DFT results

## trirutile V2WO6
an independent-particle absorption spectrum (r2SCAN, shifted to HSE06's gap) results
independent-particle birefringence Δn in the long-wavelength limit: 0.074
spread in the absorption edge across light polarizations: 0.10 eV
static refractive index in the independent-particle approximation: 2.78
IPA optical dielectric constant: 7.74
theoretical maximum solar cell efficiency for a film 50 nm thick: 12.9 %
calculated energy of the absorption threshold above the fundamental gap: 0.08 eV

## Ag2CdSiTe4 [I-42m]
r2SCAN+rVV10 with independent particles and HSE06's gap, at long wavelengths results
independent-particle birefringence Δn in the long-wavelength limit: 0.065
static refractive index in the independent-particle approximation: 2.96